Computed values

Y3Co4Ga2 [C2/m] / r²SCAN + SOC / total spin magnetisation (μ₀M_spin): 0.38 T
rhombohedral LaTaAs2 [R-3m, #166] / GGA-PBEsol / elastic modulus C13: 91.33 GPa / elastic modulus C33: 166.8 GPa / elastic modulus C44: 95.45 GPa / direction-averaged ωp: 3.115 eV / Drude plasma frequency for light polarized in the basal plane: 3.304 eV / bare c-axis plasma frequency ωp,c: 2.698 eV
tetragonal Mg2AgGa7 [P-4m2, #115] / r²SCAN / NN Ga–Ga separation: 2.42 angstrom / Ag–Ga nearest-neighbor distance: 2.62 angstrom / Mg–Ga nearest-neighbor distance: 3.03 angstrom
DySnF7 [P21] / r²SCAN / hole effective mass along [010]: 6.7 m₀